First-principles data

r2SCAN meta-GGA gives CNiPtY2 (space group No. 123) a V/N of 17.7 Å³ per atom.